Within r2SCAN, Fr2ThF6 (P-62m) is found to have an E_above_hull of 0.0 meV per atom, a crystal density of 7.21 g/cc and an energy of formation including the spin-orbit interaction of -3.817 eV per atom.
Within r²SCAN+rVV10, CeClH2 (P-3m1, no. 164) is found to have an E_above_hull of 0.0 meV per atom, a cohesive energy per atom of 3.96 eV per atom and a crystal density of 4.45 g/cc.